Simulation summary

Formula & Space group & Theory & Remark & Result \\
\hline
SiGe & P63/mmc & PET-OMat-S (machine-learned potential) & doubtful: it relaxed to a cell whose proportions differ from the given one's by over 8% & unit-cell volume 73.69 Å³; number of atoms in the cell 4 \\
B2 LaSb & - & DFT-r2SCAN & - & volume of the unit cell 62.66 Å³; number of formula units Z 1 \\
fluorite-type CoSi₂ & - & MS2 & - & unit cell volume (Z = 4) 151.9 Å³ \\
MgBeSi & P6̄m2, #187 & DFT-PBEsol & - & conventional cell volume (Z = 1) 45.69 Å³; volume per atom 15.23 Å³ \\
SnPt₂S₂Se₄ & P3m1, #156 & rev-vdW-DF2 & - & unit-cell volume 194.5 Å³; number of formula units Z 1 \\
AgIn & R3̄m, #166 & DFT-PBEsol & - & volume of the conventional unit cell (hexagonal axes) 119.3 Å³; number of formula units Z 3 \\
HfTaC₂ & P4/mmm, #123 & WC & - & unit cell volume (4 atoms) 46.38 Å³ \\
Ti₅Os & Cmmm, #65 & DFT-r2SCAN & - & unit cell volume (12 atoms) 196.0 Å³ \\